Simulation summary

crystal & space group & case & theory & remark & result & measured \\
\hline
orthorhombic Ba₃SrSn₂RuO₁₀ & Cmc2₁, orthorhombic & - & r2SCAN & - & density 6.27 g/cm³; energy above competing phases 70 meV/atom; cohesive energy 5.23 eV/atom & - \\
tetragonal TiTaMo₄ & P4/mmm, tetragonal & - & r2SCAN & - & density 10.60 g/cm³; energy above competing phases 12 meV/atom; cohesive energy 6.02 eV/atom; states at Fermi level 0.57 per eV per atom & - \\
rhombohedral CoPd₂H₂ & R3̄m, rhombohedral & - & r2SCAN & - & density 9.87 g/cm³; energy above competing phases 133 meV/atom; cohesive energy 3.47 eV/atom; states at Fermi level 0.36 per eV per atom & - \\
rhombohedral Cs₄SrSn₃Se₉ & R3, rhombohedral & - & r2SCAN & - & density 4.53 g/cm³; energy above competing phases -12 meV/atom; cohesive energy 3.33 eV/atom & - \\
amorphous Fe56B16Ta16Si12 & - & - & r2SCAN & a learned potential made the glass & density 9.21 g/cm³ & - \\
tetragonal NiGeTeO₆ & P4₂nm, tetragonal & - & r2SCAN+U & - & density 6.38 g/cm³; energy above competing phases -5 meV/atom & - \\
monoclinic Ta₄W₇O₃₁ & Cm, monoclinic & - & r2SCAN & - & density 7.14 g/cm³; energy above competing phases 25 meV/atom; cohesive energy 6.73 eV/atom & - \\
rhombohedral LaMg₂Ni₉ & R3̄m, rhombohedral & - & r2SCAN & - & density 7.39 g/cm³; energy above competing phases 8 meV/atom; cohesive energy 4.30 eV/atom; states at Fermi level 0.67 per eV per atom & density = 7.11 g/cm³ \\
ZrIrCo4 & F-43m & +0.5% uniaxial strain along [001] & PBEsol & - & density 11.52 g/cm³; mean distance to the nearest neighbour 2.485 Å; shortest distance from Ir to its first shell of neighbours 2.767 Å; longest distance from Ir to its first shell of neighbours 2.897 Å; mean transverse strain -0.167 % & - \\
trigonal YRhGaSb₃ & P3m1, trigonal & - & r2SCAN+rVV10 & - & density 7.10 g/cm³; energy above competing phases 90 meV/atom; cohesive energy 4.28 eV/atom; states at Fermi level 0.19 per eV per atom & - \\
MgP4Te & Pmn21 & - & r2SCAN+rVV10 & - & density 3.37 g/cm³; energy above competing phases 62 meV/atom; cohesive energy 3.37 eV/atom & - \\
Ca2Gd2O5 & Cmcm & - & r2SCAN & - & density 6.10 g/cm³; energy above competing phases 57 meV/atom; cohesive energy 6.38 eV/atom & - \\
cubic Sc₄Co₇Ge₆ & Im3̄m, cubic & - & r2SCAN & - & density 7.18 g/cm³; energy above competing phases -27 meV/atom; states at Fermi level 0.30 per eV per atom & - \\
hexagonal RaGa₂O₄ & P6₃, hexagonal & - & r2SCAN & - & density 6.22 g/cm³; energy above competing phases -14 meV/atom; cohesive energy 5.05 eV/atom & - \\
glassy Fe₀.₆₉Zr₀.₁₃Ni₀.₁₁B₀.₀₇ & - & - & r2SCAN & a learned potential made the glass & density 7.509 g/cm³; formation energy 0.018 eV/atom & - \\
monoclinic ThVN₃ & C2/c, monoclinic & - & r2SCAN & - & density 7.40 g/cm³; energy above competing phases -47 meV/atom; cohesive energy 6.50 eV/atom & - \\